DFT results

GdInI in P-3m1, trigonal by r2SCAN+rVV10 => effective mass of conduction electrons within the a–b plane 0.50 m0
RbCa2Nb3O10 in P4/mmm, tetragonal, CB electrons by HSE06 + SOC => thermoelectric power at room temperature and a carrier density of 1e+18 cm⁻³ -431 uV/K, thermoelectric power at room temperature and a carrier density of 1e+19 cm⁻³ -233 uV/K, thermoelectric power at room temperature and a carrier density of 1e+20 cm⁻³ -59 uV/K, thermoelectric power at room temperature and a carrier density of 1e+21 cm⁻³ -21 uV/K
TaNi2Se2S in P2_1/m, monoclinic by r2SCAN+rVV10 => interband imaginary permittivity ε″ at 0.5 eV 22, interband imaginary permittivity ε″ at 0.75 eV 14, interband imaginary permittivity ε″ at 1 eV 6.5, interband imaginary permittivity ε″ at 1.25 eV 6.8, interband imaginary permittivity ε″ at 1.5 eV 6.3, interband imaginary permittivity ε″ at 2 eV 10
a-HfO2-Ta2O5-Al2O3 (molar ratio 74.2:13.8:11.9) by r2SCAN+rVV10 (remark: a learned potential made the glass) => ρ 8.29 g/cm³
Ta10Ge6Si (21-30) surface in P-31m, trigonal by r²SCAN => E_surf 1.96 J/m²
Ir2CuInB in P4/mmm, tetragonal by r²SCAN => reflectance at 450 nm 38 %, reflectance at 550 nm 43 %, reflectance at 633 nm 44 %, reflectance at 650 nm 44 %
TiCo3Al2 in P4/mmm by r²SCAN => V/N 12.0 Å^3/atom
Cd2TeS in R3m, rhombohedral by r2SCAN + SOC (remark: The undoped crystal's own electrons and holes change the coefficient by 10 μV/K or more up to 10¹⁹ per cm³ at 600 K and up to 10¹⁹ at 900 K, and the second set's often at heavier doping and lower temperature too. Those values, of which some even have their sign reversed, hang on the gap, and on giving electrons and holes the same relaxation time. r2SCAN usually makes a gap too narrow. HSE06 gives these bands a gap of 0.59 eV) => Seebeck coefficient at zero doping and T = 300 K -142 uV/K, Seebeck coefficient at zero doping and T = 600 K -93 uV/K, Seebeck coefficient at zero doping and T = 900 K -79 uV/K
CrNi4Ru in C2/m by r²SCAN => electric field gradient (EFG) Vzz at chromium nuclei 0.62 ×10²¹ V/m², ηQ(Cr) 0.57, absolute value of the nuclear quadrupole coupling constant of chromium 2.24 MHz, highest NQR transition frequency for Cr 1.18 MHz, electric field gradient (EFG) Vzz at ruthenium nuclei -2.26 ×10²¹ V/m², ηQ(Ru) 0.73
Cs2NbI4Cl2 in I4/mmm by r2SCAN+rVV10 => avg. Bader vol. (Cs) 38.5 Å3, avg. Bader vol. (Nb) 14.2 Å3, avg. Bader vol. (I) 48.1 Å3, avg. Bader vol. (Cl) 33.3 Å3
Na14Mg2Te9 in P-3, self-trapped electron by r2SCAN+rVV10 (remark: no self-trapped carrier was found) => energy gain upon self-trapping 0.00 eV
Bi2Ge3O9 in P6_3/m, hexagonal by LAK => elastic constant C33 80.3 GPa, elastic constant C44 34.7 GPa, elastic constant C66 41.6 GPa
La2Zn2O5 in Pnma, orthorhombic, lanthanum-on-zinc antisite defect, 4c lattice site at (0.04, 0.25, 0.95) in reduced coordinates by HSE => (1+/0) charge transition level above the VBM 3.00 eV, (1+/0) charge transition level below the CBM 0.39 eV
Sr3Cu4Ga4 in Immm, orthorhombic by r²SCAN => free-carrier plasma frequency 4.22 eV, root mean square (RMS) electron velocity on the Fermi surface 5.32 ×10⁵ m/s, resistivity–mean free path product (ρλ) 15.3 ×10⁻¹⁶ Ω m², lowest free-carrier plasma energy 2.81 eV, plasma frequency along the direction where it is highest 4.96 eV, resistivity scaling figure of merit ρλ for the best axis 11.2 ×10⁻¹⁶ Ω m²
β-NaCaAlF6 by HSE => calculated direct gap Eg^dir 9.60 eV, calculated band gap with SOC 9.58 eV
LaAuO3 in Pbcm, orthorhombic, absolute temperature 300 K by r²SCAN => κ_lat 8.3 W/m-K, isotopically pure lattice thermal conductivity 8.3 W/m-K, lattice thermal conductivity of a polycrystal with 100 nm grains 4.6 W/m-K, lattice contribution to the thermal diffusivity 3.7 mm²/s, isochoric heat capacity per unit volume 2.22 MJ/(m³ K), heat-capacity-weighted anharmonic phonon linewidth as a percentage of frequency 1.8
La2CrN3 in C2/c, monoclinic by r²SCAN => magnetic moment per atom 0.00 Bohr magnetons per atom
PtSeTe on Mo0.5W0.5Se2 by HSE06 with r2SCAN's spin-orbit shift => calculated band gap Eg of the bottom layer 1.759 eV, calculated band gap Eg of the top layer 1.131 eV
GaAl2N3 in Cm, monoclinic, hydrogen in an interstitial position, at the chemical potential limit most favorable to the defect by r2SCAN with HSE06 band edges => formation energy at the VBM for charge state +1 -0.07 eV, formation energy at the VBM for charge state 0 3.57 eV, formation energy at the VBM for charge state -1 5.75 eV
IrZn in P-6m2, hexagonal by r²SCAN => incompressibility 234 GPa
RhRuAl in Fmmm, orthorhombic by GGA-PBEsol => calculated electronic band gap 0.00 eV
Mn0.5Sc0.5Ni in Pm-3m, cubic, configurationally random alloy by r²SCAN => E_f -0.34 eV/atom
Rb2MnBr2Cl2 in Immm by r2SCAN+U+rVV10 => convex hull distance ΔE_hull 56 meV/atom, mass density 3.57 g/cm³
HfTi2N3 in Immm, orthorhombic by r²SCAN => absolute value of the nuclear quadrupole coupling constant of titanium 1.81 MHz, highest NQR transition frequency for Ti 0.385 MHz
Ca2PbSnTe4 in P4/mmm, tetragonal by HSE => magnetic moment per atom 0.00 Bohr magnetons per atom
Ti3TaO8 in P2 by r2SCAN+U => pressure coefficient of the band gap dE_g/dP -14.0 meV/GPa, calculated hydrostatic deformation potential of the gap (dE_g/dlnV) 3.11 eV, calculated hydrostatic deformation potential of the lowest direct gap (dE/d ln V) 2.84 eV, volume dependence of the magnetic moment, ∂ln m/∂ln V 0.06, bulk modulus 222 GPa
NaPrO2 in I4_1/amd, tetragonal, missing praseodymium atom by r2SCAN with HSE06 band edges => N_unpaired (excluding 4f, q = -1) 0.00, N_unpaired (excluding 4f, q = -2) 1, N_unpaired (excluding 4f, q = -3) 0.00
Co2Pt2Ni7 in C2/m, monoclinic by GGA-PBEsol => a 7.916 Å, unit cell dimension b 3.572 Å, lattice constant c 9.145 Å, mass density 12.24 g/cm³, average nearest-neighbor distance 2.435 Å, lattice parameter β (conventional cell) 105.4 degrees
Ti3InN in Pm-3m by r²SCAN => optical absorption per unit volume of a small spherical particle in water between 400 and 700 nm 12 μm²/μm³, optical absorption per unit volume of a small spherical particle in water between 700 and 1350 nm 5.7 μm²/μm³
CoAl3 in Cmcm, orthorhombic, neutral missing aluminum atom (12-fold site), 24-atom host supercell, Co-rich regime by GGA-PBEsol => formation enthalpy 1.39 eV
Y4CoAl in F-43m by r²SCAN => per-atom electron population of the occupied Y(4d) states 2.1, Y 4d-band center vs. EF (occupied states) -1.37 eV, per-atom electron population of the occupied Co(3d) states 8.0, Co 3d-band center vs. EF (occupied states) -1.49 eV, per-atom electron population of the occupied Al(3p) states 2.4, Al 3p-band center vs. EF (occupied states) -2.13 eV
Sc4Co3Pt in R-3m, rhombohedral by r²SCAN => G 66.1 GPa, Young's modulus 166 GPa, Poisson ratio 0.26, mass density 7.09 g/cm³, bulk modulus 113 GPa, universal anisotropy 0.00